Rh5B4 [P63/mmc]; DFT-r2SCAN; elastic constant (C11): 393 GPa; elastic constant (C12): 220 GPa; elastic constant (C13): 235 GPa; elastic constant (C33): 289 GPa; elastic constant (C44): 149 GPa
Mg<sub>3</sub>AlSn<sub>2</sub> [Cmmm]; DFT-r2SCAN (remark: elastically unstable); elastic constant (C11): 73.1 GPa; elastic constant (C12): 45.3 GPa; elastic constant (C13): 37.2 GPa; elastic constant (C22): 71.3 GPa; elastic constant (C23): 33.1 GPa; elastic constant (C33): 99.0 GPa
Sc2SiSe [Cmcm]; DFT-r2SCAN; elastic constant (C44): 45.8 GPa; elastic constant (C55): 105 GPa; elastic constant (C66): 56.2 GPa
Ag<sub>2</sub>SbPS<sub>4</sub> [Cm]; DFT-r2SCAN; elastic constant (C11): 26.9 GPa; elastic constant (C12): 14.0 GPa; elastic constant (C13): 23.9 GPa; elastic constant (C22): 45.3 GPa; elastic constant (C23): 15.6 GPa; elastic constant (C33): 73.5 GPa
ZrTi2Ni3PdAs4 [Pm]; DFT-r2SCAN; elastic constant (C11): 203 GPa; elastic constant (C12): 105 GPa; elastic constant (C13): 96.4 GPa; elastic constant (C22): 223 GPa; elastic constant (C23): 113 GPa; elastic constant (C33): 267 GPa
CaY2Rh3 [P4/mmm]; DFT-r2SCAN; elastic constant (C11): 152 GPa; elastic constant (C12): 74.3 GPa; elastic constant (C13): 67.7 GPa; elastic constant (C33): 143 GPa; elastic constant (C44): 35.6 GPa; elastic constant (C66): 38.5 GPa
Sr2YBiCu2O7 [Ima2]; DFT-r2SCAN; elastic constant (C44): 68.4 GPa; elastic constant (C55): 47.8 GPa; elastic constant (C66): 38.0 GPa
Ba2NiP2 [C2/m]; r2SCAN+rVV10; elastic constant (C44): 30.5 GPa; elastic constant (C55): 41.5 GPa; elastic constant (C66): 27.7 GPa; elastic constant (C15): 3.8 GPa; elastic constant (C25): 6.7 GPa; elastic constant (C35): -0.5 GPa
VFe3 [Fm-3m]; DFT-r2SCAN; elastic constant (C11): 238 GPa; elastic constant (C12): 112 GPa; elastic constant (C44): 112 GPa
Mg<sub>7</sub>FeSi<sub>4</sub>O<sub>16</sub> [P-1]; r2SCAN+U; elastic constant (C11): 326 GPa; elastic constant (C12): 74.6 GPa; elastic constant (C13): 73.2 GPa; elastic constant (C22): 236 GPa; elastic constant (C23): 76.2 GPa; elastic constant (C33): 203 GPa
Y<sub>2</sub>Ni<sub>2</sub>Ir<sub>5</sub> [R-3m]; DFT-r2SCAN; elastic constant (C11): 348 GPa; elastic constant (C12): 183 GPa; elastic constant (C13): 140 GPa; elastic constant (C33): 364 GPa; elastic constant (C44): 75.6 GPa; elastic constant (C14): 15.6 GPa
AgBi<sub>2</sub>Cl<sub>8</sub> [P-1]; r2SCAN+rVV10; elastic constant (C11): 19.7 GPa; elastic constant (C12): 9.4 GPa; elastic constant (C13): 13.1 GPa; elastic constant (C22): 16.3 GPa; elastic constant (C23): 7.2 GPa; elastic constant (C33): 23.6 GPa
La<sub>3</sub>Pd<sub>3</sub>Bi<sub>4</sub> [I-43d]; r2SCAN+rVV10; elastic constant (C11): 107 GPa; elastic constant (C12): 60.5 GPa; elastic constant (C44): 22.1 GPa
Ca2NbN3 [C2/c]; DFT-r2SCAN; elastic constant (C44): 92.2 GPa; elastic constant (C55): 115 GPa; elastic constant (C66): 91.6 GPa; elastic constant (C15): 7.0 GPa; elastic constant (C25): 6.0 GPa; elastic constant (C35): -15.7 GPa
Li<sub>3</sub>PaSe<sub>4</sub> [P2/c]; DFT-r2SCAN; elastic constant (C11): 56.7 GPa; elastic constant (C12): 21.4 GPa; elastic constant (C13): 22.1 GPa; elastic constant (C22): 57.7 GPa; elastic constant (C23): 20.6 GPa; elastic constant (C33): 70.8 GPa
CrCo<sub>3</sub>As<sub>4</sub> [Pm]; DFT-r2SCAN; elastic constant (C44): 52.1 GPa; elastic constant (C55): 103 GPa; elastic constant (C66): 103 GPa; elastic constant (C15): 2.8 GPa; elastic constant (C25): 2.3 GPa; elastic constant (C35): 2.6 GPa